DFT results

Compound	Space group	Functional	Result
Y<sub>6</sub>Si<sub>2</sub>Se<sub>3</sub>S	C2/m	r2SCAN	Y 4d orbital occupancy per atom 2.0; Si 3p orbital occupancy per atom 3.2; silicon 3p band centre (filled states only, Fermi level at zero) -1.93 eV; Se 4p orbital occupancy per atom 4.7; selenium 4p band centre (filled states only, Fermi level at zero) -4.62 eV; S 3p orbital occupancy per atom 4.7
C<sub>4</sub>H<sub>6</sub>CdO<sub>6</sub>	P-1	r2SCAN+rVV10	Cd 4d orbital occupancy per atom 10; centroid of the occupied Cd 4d PDOS (E<sub>VBM</sub> = 0) -5.61 eV; H 1s orbital occupancy per atom 0.5; centroid of the occupied H 1s PDOS (E<sub>VBM</sub> = 0) -6.02 eV; C 2p orbital occupancy per atom 2.4; centroid of the occupied C 2p PDOS (E<sub>VBM</sub> = 0) -4.73 eV
Ba2Ir3As4	Fmmm	r2SCAN	As 4p orbital occupancy per atom 3.8; arsenic 4p band centre (filled states only, Fermi level at zero) -3.85 eV
Fe<sub>2</sub>Ni<sub>8</sub>As	C2/m	r2SCAN	Fe 3d orbital occupancy per atom 6.6; iron 3d band centre (filled states only, Fermi level at zero) -3.53 eV; Ni 3d orbital occupancy per atom 8.8; nickel 3d band centre (filled states only, Fermi level at zero) -2.30 eV; As 4s orbital occupancy per atom 1.7; arsenic 4s band centre (filled states only, Fermi level at zero) -12.57 eV
YIrH5	Immm	r2SCAN	Y 4d orbital occupancy per atom 1.8; yttrium 4d band centre (filled states only, Fermi level at zero) -5.18 eV; Ir 5d orbital occupancy per atom 8.1; iridium 5d band centre (filled states only, Fermi level at zero) -4.04 eV; H 1s orbital occupancy per atom 1.2; hydrogen 1s band centre (filled states only, Fermi level at zero) -6.14 eV
La<sub>4</sub>NiRh<sub>2</sub>	Fdd2	r2SCAN	Rh 4d orbital occupancy per atom 8.4; rhodium 4d band centre (filled states only, Fermi level at zero) -2.68 eV
La6RhIr	P-31c	r2SCAN	Ir 5d orbital occupancy per atom 7.9; iridium 5d band centre (filled states only, Fermi level at zero) -3.18 eV
CsNaTl<sub>2</sub>I<sub>4</sub>	P2/m	r2SCAN+rVV10	Cs 5p orbital occupancy per atom 6.0; centroid of the occupied Cs 5p PDOS (E<sub>VBM</sub> = 0) -7.52 eV; Tl 6s orbital occupancy per atom 2.0; centroid of the occupied Tl 6s PDOS (E<sub>VBM</sub> = 0) -4.09 eV; Tl 6p orbital occupancy per atom 0.9; I 5p orbital occupancy per atom 5.5